## Ni2AsSe2, nanosheet, 180°-twisted bilayer, Se-on-As stacking
PBEsol+DMFT results
electronic specific heat coefficient Cel/T: 7.280 mJ/(mol K²)

## Ag3NiSb3S8 [R-3m]
r²SCAN results
energy above the convex hull: 80 meV per atom
cohesive energy (E_coh): 3.19 eV atom⁻¹
DOS at EF: 0.25 per eV per atom
unenhanced Sommerfeld coefficient γ: 8.8 mJ/(mol K²)
crystal density: 5.37 g/cc
formation enthalpy with spin-orbit coupling: -0.210 eV atom⁻¹

## La5In2Bi2 [Cmce]
r2SCAN+rVV10 results
energy above the convex hull: 0.0 meV per atom
cohesive energy (E_coh): 4.40 eV atom⁻¹
DOS at EF: 0.70 per eV per atom
unenhanced Sommerfeld coefficient γ: 14.94 mJ/(mol K²)
crystal density: 7.24 g/cc
formation enthalpy with spin-orbit coupling: -0.892 eV atom⁻¹

## Zr3Co6Si5 [Pmmn]
r²SCAN results
energy above the convex hull: 28 meV per atom
cohesive energy (E_coh): 5.60 eV atom⁻¹
DOS at EF: 0.31 per eV per atom
unenhanced Sommerfeld coefficient γ: 10.2 mJ/(mol K²)
crystal density: 6.87 g/cc

## CrB-type HfAl [Cmcm]
r²SCAN results
CV at 50 K: 13.4 J/(mol K)
CV at 100 K: 27.6 J/(mol K)
CV at 200 K: 41.0 J/(mol K)
CV at 298 K: 45.4 J/(mol K)
CV at 600 K: 48.6 J/(mol K)
CV at 1000 K: 49.4 J/(mol K)

## Pd6Cu3Sn [P21/m]
r²SCAN results
energy above the convex hull: 40 meV per atom
cohesive energy (E_coh): 4.19 eV atom⁻¹
DOS at EF: 0.34 per eV per atom
unenhanced Sommerfeld coefficient γ: 7.9 mJ/(mol K²)
crystal density: 10.9 g/cc
formation enthalpy with spin-orbit coupling: -0.231 eV atom⁻¹

## CaMg2AgIn4 [R-3m]
r²SCAN results
energy above the convex hull: 127 meV per atom
cohesive energy (E_coh): 2.44 eV atom⁻¹
DOS at EF: 0.43 per eV per atom
unenhanced Sommerfeld coefficient γ: 8.00 mJ/(mol K²)
crystal density: 5.71 g/cc

## CaCu4Si2 [Cmmm]
r²SCAN results
energy above the convex hull: 32 meV per atom
cohesive energy (E_coh): 4.13 eV atom⁻¹
DOS at EF: 0.32 per eV per atom
unenhanced Sommerfeld coefficient γ: 5.32 mJ/(mol K²)
crystal density: 5.63 g/cc

## SrCa2Te3 [P-3m1]
PET-OMAD-S (machine-learned potential) results
298.15 K entropy: 255.36 J/(mol K)

## CuGa2 with Pt on 1 of 7 Cu sites and Sb on 3 of 14 Ga sites
r²SCAN results
remark: it fails the test of stability
volume change vs. the unreacted elements: -6.98 %
ΔHf: -0.0523 eV/atom
energy above the convex hull of competing phases: 0.16 eV/atom

## RhPdNiAl(110) slab [F-43m], 6.3 Å thick
PBEsol+DMFT results
electronic specific heat coefficient Cel/T: 64.64 mJ/(mol K²)

## SrIn6Sn [Cmmm]
r²SCAN results
energy above the convex hull: 94 meV per atom
cohesive energy (E_coh): 2.60 eV atom⁻¹
DOS at EF: 0.48 per eV per atom
unenhanced Sommerfeld coefficient γ: 8.96 mJ/(mol K²)
crystal density: 6.72 g/cc
formation enthalpy with spin-orbit coupling: -0.167 eV atom⁻¹